Computed values

crystal  symmetry  system  functional  remark  cleavage energy [J/m²]
Ga<sub>2</sub>SeS  #12  2D form, 1 layer thick  PET-MAD-S 1.6+D3(BJ) (machine-learned potential)  -  0.30
2H-vanadium disulfide  -  2D form, 2 layers thick  PBE+D3(BJ)  -  0.58
TiHf<sub>2</sub>S<sub>6</sub>  #12  2D form, 1 layer thick  LDA  -  0.28
iron(II) selenide  #129  2D form, 1 layer thick  LDA  doubtful  0.40
WMoSe3Te  C2/m  sheet, 1 layer  PBE+D3(BJ)  -  0.58
BiSbSe<sub>2</sub>Te  #160  2D form, 3 layers thick  MACE-MPA-0+D3(BJ) (machine-learned potential)  -  0.40
Ga2TeSe  P-3m1  sheet, 4 layers  PET-OMat-S+D3(BJ) (machine-learned potential)  -  0.35
GeSSe  P3m1  sheet, 2 layers  PET-MAD-S 1.6+D3(BJ) (machine-learned potential)  -  0.37
1T-SnSSe  -  2D form, 4 layers thick  PBE+D3(BJ)  -  0.37
Hf<sub>3</sub>S<sub>5</sub>Se  #8  2D form, 1 layer thick  r²SCAN+D3(BJ)  -  0.32
GeSb<sub>2</sub>STe<sub>3</sub>  #160  2D form, 1 layer thick  LDA  -  0.40
W2MoS6  Cm  sheet, 1 layer  PET-MAD-S 1.6+D3(BJ) (machine-learned potential)  -  0.50
InGaS2  R3m  sheet, 1 layer  LDA  -  0.18
MoZrTeO<sub>8</sub>  #156  2D form, 2 layers thick  PET-OMAD-S+D3(BJ) (machine-learned potential)  -  0.51
GeBi<sub>2</sub>Te<sub>4</sub>  #160  2D form, 1 layer thick  LDA  -  0.33
2H-tin(IV) sulfide  #164  2D form, 4 layers thick  PBE+D3(BJ)  -  0.34